Computed values

Q: What does r²SCAN give for Nd₂SnS₅ (Pbam)?
A: The volume of the conventional unit cell (Z = 2) is 354.2 Å³.

Q: What does GGA-PBEsol give for Mo₆AlGe (Pm3̄)?
A: The volume of the conventional unit cell is 118.6 Å³ and the number of formula units Z is 1.